First-principles data

## Ca2HfO4 (Pbca)
r2SCAN+rVV10 results
unit cell volume: 381.6 Å³
number of atoms in the cell: 28

## AlO(NO3) (Pbca)
r2SCAN+rVV10 results
cell volume: 505.4 Å³
number of atoms in the cell: 48
volume per atom: 10.53 Å³

## La3Ti2AlO9 (P4/mmm)
DFT-r2SCAN results
conventional cell volume (15 atoms): 176.4 Å³
volume per atom: 11.76 Å³

## ordered In0.5Al0.5N (P-6m2)
PET-MAD-S 1.6 (machine-learned potential) results
unit-cell volume: 50.08 Å³
number of atoms in the cell: 4

## V4Cr3Ru (Pmmm)
OFR2 results
volume of the unit cell: 98.32 Å³
number of atoms in the cell: 8
volume per atom: 12.29 Å³

## ScAl3N4 (P-43m)
WC results
cell volume V: 91.69 Å³
number of formula units Z: 1
volume per atom: 11.46 Å³

## FeCo7 (Fm-3m)
DFT-PBEsol results
cell volume: 335.6 Å³
number of atoms in the cell: 32
volume per atom: 10.49 Å³

## ZrAuCu (P-6m2)
DFT-PBEsol results
unit cell volume (Z = 1): 49.37 Å³

## Hf6CrBi2 (P-62m)
DFT-r2SCAN results
cell volume: 197.5 Å³
number of atoms in the cell: 9

## γ-Ge3N4 (Fd-3m)
PET-OMat-S+D3(BJ) (machine-learned potential) results
unit cell volume (56 atoms): 561.4 Å³

## PbSnS2 (Pmm2)
PET-MAD-S 1.6 (machine-learned potential) results
unit cell volume: 105.6 Å³
number of atoms in the cell: 4
volume per atom: 26.40 Å³

## Zn23TiSe24 (P3m1)
r2SCAN+rVV10 results
unit cell volume: 1086 Å³
number of atoms in the cell: 48

## Cd6TeS3Se2 (Cm)
DFT-PBE results
volume of the unit cell: 691.4 Å³
number of formula units Z: 2

## NbP2 (C2/m)
DFT (LDA) results
cell volume (Z = 4): 184.6 Å³

## RbNaPb2Bi2 (P3m1)
DFT-PBEsol results
volume of the unit cell: 223.4 Å³
number of formula units Z: 1

## NbWMo2O8 (P1)
DFT (LDA) results
conventional cell volume: 132.2 Å³
number of atoms in the cell: 12
volume per atom: 11.02 Å³

## Zn2InMg (P-1)
HISS results
unit cell volume (4 atoms): 77.16 Å³
volume per atom: 19.29 Å³

## Ta2Mo2S3Se5 (Cm)
r2SCAN+D3(BJ) results
cell volume V: 488.8 Å³
number of formula units Z: 2

## ScNi5 (F-43m)
DFT-r2SCAN results
cell volume: 292.3 Å³
number of formula units Z: 4

## ScPd (Cmmm)
OFR2 results
conventional cell volume: 70.37 Å³
number of atoms in the cell: 4
volume per atom: 17.59 Å³

## Ag2Sn3 (P-3m1)
DFT-PBE results
unit-cell volume: 126.3 Å³
number of formula units Z: 1

## Ti2CH (R-3m)
DFT-r2SCAN results
conventional cell volume (hexagonal axes, 12 atoms): 119.2 Å³
volume per atom: 9.930 Å³

## AlRuNi2C (P4/mmm)
AM05 results
unit cell volume: 55.52 Å³
number of formula units Z: 1

## MgLu3Y2 (P4/mmm)
AM05+U results
cell volume (Z = 1): 168.8 Å³

## Mg2CdZn2Te5 (I-4m2)
PET-OMAD-S (machine-learned potential) results
volume of the unit cell: 625.9 Å³
number of formula units Z: 2

## ScMo2B4 (Immm)
r2SCAN+rVV10+SOC results
volume of the conventional unit cell: 139.2 Å³
number of atoms in the cell: 14

## Cs3H2F (Cmcm)
DFT-PBEsol results
conventional cell volume: 691.8 Å³
number of formula units Z: 4

## Ge3Sn2Se2Te3 (C2/m)
PET-OMat-S (machine-learned potential) results
volume of the conventional unit cell: 552.4 Å³
number of formula units Z: 2

## InBSbAs (Pmm2)
PET-OMat-S (machine-learned potential) results
unit cell volume (Z = 3): 281.6 Å³

## TiNbO4 (Cmmm)
CHGNet 0.3.0 (machine-learned potential) results
conventional cell volume (Z = 2): 138.0 Å³

## skippenite (Bi2Se2Te) (R-3m)
PBE+D3(BJ) results
conventional cell volume (hexagonal axes, Z = 3): 448.8 Å³

## In2Ga3AlAs6 (Pmm2)
DFT-r2SCAN results
volume of the unit cell (Z = 1): 295.0 Å³